LaBiS (space group I4/mmm) was studied in r2SCAN+rVV10, where its G equals 41.6 GPa, its Young's modulus E equals 104 GPa, its Poisson coefficient equals 0.25, its ρ_calc equals 7.57 g/cm^3, its K equals 67.2 GPa and its elastic anisotropy (universal index) equals 0.58.
Within r2SCAN meta-GGA, a (001) slab of Y₄Al₂O₉ (space group P2₁/c) (terminated by half a layer of O, with O, Y, Y, O, O, Al, AlO₃, Y, Y, O, O, O, O, Y, Y, AlO₃, Al, O, O, Y, Y, O and 2 O beneath, from the bulk band edges) is found to have a surface electron affinity (EA) of 1.14 eV.
C3H6CrN2O6 (space group P21/m) was studied in DFT-LDA, where its average volume per atom equals 9.3 Å3/atom.
Ba2Fe3F10 (space group P21/c) was studied in r2SCAN+U, where its m_h* along b equals 14 m0.